Simulation summary

monoclinic hafnium dioxide (P2₁/c, monoclinic), nitrogen-on-oxygen substitution (N(O)), site 4e at 0.43 0.17 0.66 by r²SCAN with HSE06 band edges → transition level below conduction band (+3/+2) 4.76 eV, transition level above valence band (0/-1) 2.10 eV, transition level below conduction band (0/-1) 3.59 eV
RbTmO2 (R-3m), F on O's site by r²SCAN with HSE06 band edges (remark: further charges may be stable; 4f levels left out) → transition level below conduction band (+1/0) 0.04 eV